Computed values

Task: estimate the PBE result for GeSiO$_{4}$ (P2$_{1}$, #4).
Answer: unit cell volume 184.3 Å³, number of formula units Z 2 and volume per atom 15.36 Å³

Q: What does PET-MAD-S 1.6 (machine-learned potential) give for In$_{4}$Ga$_{2}$As$_{2}$PSb$_{3}$ (C2, #5)?
A: The unit cell volume (Z = 2) is 693.6 Å³.

Q: What does r2SCAN give for ScCu$_{3}$Zn$_{9}$ (C2/m, #12)?
A: The volume of the conventional unit cell (Z = 2) is 363.7 Å³.

Task: estimate the r2SCAN result for Ag2Au8In (C2/m).
Answer: volume of the unit cell (Z = 2) 411.6 Å³

Q: What does HSEsol give for Hf$_{6}$CdBi$_{2}$ (P$\bar{6}$2m, #189)?
A: The conventional cell volume (Z = 1) is 199.0 Å³.

Q: What does PET-OMAD-S (machine-learned potential) give for LiInCl4 (R-3m)?
A: The cell volume V (hexagonal axes) is 401.2 Å³ and the number of atoms in the cell is 18.

Task: estimate the r2SCAN+rVV10 result for Sb2OSe2 (C2/m).
Answer: unit cell volume (Z = 4) 478.2 Å³

Q: What does r2SCAN give for beta-SnF$_{2}$?
A: The cell volume (12 atoms) is 219.1 Å³.

Q: What does r2SCAN+U give for Li2CoO3 (C2/m)?
A: The unit cell volume (Z = 4) is 191.0 Å³ and the volume per atom is 7.960 Å³.

Task: estimate the AM05 result for NbMo (Imma, #74).
Answer: unit cell volume 130.8 Å³ and number of atoms in the cell 8

Q: What does SevenNet-0 (machine-learned potential) give for IrCu$_{3}$ (C2/m, #12)?
A: The unit cell volume is 101.0 Å³ and the number of formula units Z is 2.

Q: What does EAM (force field) give for CoCuAl2 (Pmn21) (remark: doubtful: it relaxed to a cell whose proportions differ from the given one's by over 8%)?
A: The volume of the conventional unit cell (8 atoms) is 111.8 Å³.

Task: estimate the r2SCAN+rVV10 result for Hf5Sn2Te4S8 (C2/m).
Answer: unit cell volume (Z = 2) 1040 Å³ and volume per atom 27.37 Å³

Task: estimate the PBEsol result for CuAl$_{2}$Ru$_{2}$ (P4/m, #83).
Answer: cell volume V (Z = 2) 130.5 Å³

Task: estimate the HSE06 result for V$_{3}$Hg (Pm$\bar{3}$n, #223) (remark: doubtful).
Answer: conventional cell volume 119.0 Å³ and number of formula units Z 2

Q: What does r2SCAN+rVV10 give for Co$_{3}$Te$_{8}$ (R$\bar{3}$, #148)?
A: The cell volume V (hexagonal axes) is 758.0 Å³ and the number of formula units Z is 3.